Simulation summary

- NaLiH2 (#123): DFT (r2SCAN) unit cell volume 44.90 Å³, number of formula units Z 1
- Ba2CoZnO2Se2 (#156): hybrid DFT (HSE06) (remark: not the ground state) cell volume (8 atoms) 184.0 Å³
- Sc3Ti3FeSb2 (#189): TPSS unit cell volume (9 atoms) 177.5 Å³
- B1 lanthanum monoantimonide: DFT (r2SCAN) unit-cell volume (Z = 4) 282.4 Å³